First-principles data

| Formula | Space group | Functional | Hole mass (harmonic mean over directions) [m_e] |
|---|---|---|---|
| VNbO5 | P4/nmm | BEEF-vdW | 3.391 |
| Pb4ZnS4Se | R3m | r²SCAN | 0.772 |